{"compound": "SrGaSiH", "space_group": "P3m1", "system": "-1.2% biaxial strain in the (10-10) plane", "method": "PBEsol+D3", "E(ε) − E(0) [meV/atom]": 1.894, "mean in-plane stress (negative in compression) [GPa]": -1.456}
{"compound": "YScGe2O7", "space_group": "C2", "method": "DFT-r2SCAN", "C11 [GPa]": 264, "C12 [GPa]": 98.8, "C13 [GPa]": 113, "C22 [GPa]": 175, "C23 [GPa]": 109, "C33 [GPa]": 205}